We ran revTPSS on rhombohedral RbCrS2 (R3m) (remark: another spin order may be lower) and found that its net magnetic moment is 3.0 μB per formula unit.